We ran PBEsol on a Bi atom occupying a Si lattice site (Bi_{Si}) in GeSi (Pmmn, No. 59) (site fraction 1/16) and found that its substitution energy E_sub is 1.33 eV. When Hf substituting for Ti in Ti2AlSn (P4/mmm) (1 in 16) is calculated with PBEsol, the substitution energy E_sub is 0.15 eV.